First-principles data

Crystal, Space group, System, Functional, Remark, Result
PbSe3, #11, -, HSE06 + spin-orbit coupling, -, undoped conductivity over relaxation time (300 K) 0.0019 ×10¹⁸ per Ω m s; undoped conductivity over relaxation time (600 K) 0.24 ×10¹⁸ per Ω m s; undoped conductivity over relaxation time (900 K) 1.5 ×10¹⁸ per Ω m s
Sr2La2Cr3MoO12, #12, -, r2SCAN+U, -, nearest neighbours (Mo–O) 1.90 Å; nearest neighbours (Cr–O) 1.94 Å; nearest neighbours (La–O) 2.41 Å; nearest neighbours (Sr–O) 2.56 Å
La2CuSn3, #69, Mössbauer signal from 119Sn nuclei, r²SCAN, -, mean isomer shift against CaSnO3 or SnO2 1.80 mm/s
MnSn2O6, #60, -, r2SCAN+U+rVV10, -, bulk modulus 213 GPa
Ga2AlP2As, #119, -, GGA-PBEsol, -, hole mass (harmonic mean over directions) 0.216 m_e; shear modulus (Hill average) 47.14 GPa; Young's modulus (Hill average) 118.3 GPa; elastic constant C11 153.0 GPa; elastic constant C12 30.81 GPa
CaBiMgO4, #74, -, r²SCAN, -, volume 14.4 Å³ per atom
Sr2TaMoO6, P21/c, -, r2SCAN+U, -, gap slope with pressure -17.4 meV/GPa; calculated gap slope with log volume 2.99 eV; calculated least direct gap slope with log volume 2.66 eV; log moment slope with log volume 0.20; hydrostatic bulk modulus 171 GPa
Ba2Ge2Te5, #33, "Vac_Ba defect, Wyckoff site 4a, x = 0.18, y = 0.06, z = 0.48", r2SCAN+rVV10 with HSE06 band edges, further charges may be stable, zero phonon line (electron capture at charge -1) 0.72 eV; mean phonon energy (electron capture at charge -1) 13 meV